DFT results

compound; symmetry; case; method; remark; result
CrMnAl2; -; slab model of the (110) surface, approximately 10 Å thick, with Ga on the outermost Al sites; PBEsol+DMFT; -; electronic heat capacity coefficient γ 12.824 mJ/(mol K²)
trigonal La3As2; P-3m1; -; r2SCAN+rVV10; -; "energy above hull 79 meV/atom; cohesive energy 5.15 eV/atom; states at Fermi level 0.48 per eV per atom; unenhanced Sommerfeld coefficient 5.70 mJ/(mol K²); density 5.62 g/cm³"
tetragonal VMnIr2; P4/mmm; -; r²SCAN; -; "energy above hull 40 meV/atom; cohesive energy 6.04 eV/atom; states at Fermi level 0.79 per eV per atom; unenhanced Sommerfeld coefficient 7.48 mJ/(mol K²); density 14.99 g/cm³; formation energy with spin-orbit coupling -0.499 eV/atom"
orthorhombic NiAuGa; Cmcm; -; r²SCAN; -; "energy above hull 46 meV/atom; cohesive energy 3.86 eV/atom; states at Fermi level 0.40 per eV per atom; unenhanced Sommerfeld coefficient 2.85 mJ/(mol K²); density 12.38 g/cm³; formation energy with spin-orbit coupling -0.227 eV/atom"
tetragonal La2Au2Bi; P4/mbm; -; r2SCAN+rVV10; -; "energy above hull 89 meV/atom; cohesive energy 4.67 eV/atom; states at Fermi level 0.44 per eV per atom; unenhanced Sommerfeld coefficient 5.25 mJ/(mol K²); density 10.79 g/cm³; formation energy with spin-orbit coupling -0.951 eV/atom"
hexagonal HfCo5; P6/mmm; -; r²SCAN; -; "energy above hull 90 meV/atom; cohesive energy 5.08 eV/atom; states at Fermi level 1.05 per eV per atom; unenhanced Sommerfeld coefficient 14.82 mJ/(mol K²); density 10.27 g/cm³; formation energy with spin-orbit coupling -0.082 eV/atom"
orthorhombic Co4Ni; Immm; -; PBEsol+DMFT; -; electronic heat capacity coefficient γ 76.70 mJ/(mol K²)
rhombohedral Ni2Se3; R-3; under biaxial strain of -0.5% in the (0001) plane; PBEsol+DMFT; -; electronic heat capacity coefficient γ 9.120 mJ/(mol K²)
orthorhombic Cs2CoS2; Ibam; -; r2SCAN+rVV10; -; "vibrational entropy (50 K) 41.5 J/(mol K); vibrational entropy (100 K) 92.0 J/(mol K); vibrational entropy (200 K) 163.0 J/(mol K); vibrational entropy (298 K) 209.0 J/(mol K); vibrational entropy (600 K) 294.0 J/(mol K); vibrational entropy (1000 K) 357.0 J/(mol K)"
tetragonal La2TiZnAs2O2; P-4m2; -1.5% [100] uniaxial strain; PBEsol+DMFT; -; electronic heat capacity coefficient γ 13.040 mJ/(mol K²)
In-Zn-Sn-Ga-O glass (cation ratio In:Zn:Sn:Ga = 57:22:13:8); -; -; r2SCAN+rVV10; a learned potential made the glass; "vibrational entropy at 300 K 2.67 k_B per atom; zero-point energy 61.3 meV/atom"
ZrRh3B; Pm-3m; -; r²SCAN; -; "vibrational entropy (50 K) 14.0 J/(mol K); vibrational entropy (100 K) 52.0 J/(mol K); vibrational entropy (200 K) 111.0 J/(mol K); vibrational entropy (298 K) 152.5 J/(mol K); vibrational entropy (600 K) 232.5 J/(mol K); vibrational entropy (1000 K) 294.5 J/(mol K)"
YAg3P2S8; C2/c; -; r²SCAN; -; "isochoric heat capacity (50 K) 108 J/(mol K); isochoric heat capacity (100 K) 192 J/(mol K); isochoric heat capacity (200 K) 274 J/(mol K); isochoric heat capacity (298 K) 308 J/(mol K); isochoric heat capacity (600 K) 337 J/(mol K); isochoric heat capacity (1000 K) 344 J/(mol K)"
orthorhombic Sc3Se; Cmcm; -; r²SCAN; -; "energy above hull 25 meV/atom; cohesive energy 4.55 eV/atom; states at Fermi level 0.68 per eV per atom; unenhanced Sommerfeld coefficient 6.44 mJ/(mol K²); density 4.17 g/cm³"
Mg3Co2Ga3; Pnma; -; r²SCAN; -; "energy above hull 63 meV/atom; cohesive energy 3.02 eV/atom; states at Fermi level 0.39 per eV per atom; unenhanced Sommerfeld coefficient 7.28 mJ/(mol K²); density 5.01 g/cm³"
Cu9Ga4; -; -; r²SCAN; -; "volume change on forming from the elements -9.95 %; heat of formation -147.5 kJ/mol; energy above competing phases -102.2 kJ/mol; Young's modulus 185.100 GPa; bulk modulus 142.6 GPa; shear modulus 72.1 GPa"